DFT (r2SCAN) predicts that Cs2HgNi2S4 [Fmmm] has a unit cell volume (36 atoms) of 983.9 Å³.
DFT (r2SCAN) gives cubic LiZn₂Ge [Fm3̄m] a unit cell volume of 247.8 Å³ and a number of formula units Z of 4.
BLYP predicts that TlCuSnN2 [P-4m2] has a unit cell volume (Z = 1) of 102.3 Å³.
DFT-PBE gives alpha-Fe₂O₃ a volume of the conventional unit cell (hexagonal axes, 30 atoms) of 301.2 Å³.
hybrid DFT (HSE06) predicts that Ca10CuAg [I4/mmm] has a unit cell volume (Z = 2) of 894.7 Å³.
MACE-MPA-0+D3(BJ) (machine-learned potential) gives cubic LiTiRhPb [F4̄3m] a unit cell volume (16 atoms) of 249.6 Å³.
HSE06+D3 predicts that C2H8Cl2N4Se2Zn [P-1] has a unit cell volume (38 atoms) of 550.3 Å³.
r²SCAN+U gives monoclinic Cr₂NbO₆ [P2₁] a volume of the conventional unit cell of 191.2 Å³, a number of atoms in the cell of 18 and a volume per atom of 10.62 Å³.
DFT (r2SCAN) predicts that CuGeON [Pmc21] has a cell volume V of 105.4 Å³ and a number of formula units Z of 2.
r²SCAN+U predicts that SrMnF4 [I4/mcm] has a volume of the unit cell (24 atoms) of 348.0 Å³ and a volume per atom of 14.50 Å³.
rev-vdW-DF2 gives orthorhombic Cl [Cmce] a unit cell volume of 204.5 Å³ and a number of atoms in the cell of 8.
DFT-PBEsol gives tetragonal MgIn₂GeN₄ [I4̄] a unit cell volume (16 atoms) of 215.9 Å³ and a volume per atom of 13.50 Å³.
r²SCAN+rVV10 predicts that Nd2CoSb4 [P-4m2] has a conventional cell volume of 184.5 Å³ and a number of formula units Z of 1.
HSEsol predicts that orthorhombic Co₅Ir₇ [Cmmm] (remark: doubtful: the cell isn't fully relaxed) has a cell volume of 313.1 Å³, a number of atoms in the cell of 24 and a volume per atom of 13.05 Å³.
DFT (r2SCAN) predicts that tetragonal La₅AgS₈ [I4̄] has a conventional cell volume of 666.1 Å³, a number of atoms in the cell of 28 and a volume per atom of 23.79 Å³.
DFT (r2SCAN) gives HfTi3Sb2 [Pmc21] a unit-cell volume (12 atoms) of 234.0 Å³ and a volume per atom of 19.50 Å³.